First-principles data

compound; space group; theory; result
Al2InPSb2; Cm, No. 8; r2SCAN; "volume of the conventional unit cell 333.5 Å³; number of atoms in the cell 12; volume per atom 27.79 Å³"
Ge2Te5Y2; P-3m1, No. 164; rev-vdW-DF2; "unit cell volume 278.2 Å³; number of formula units Z 1"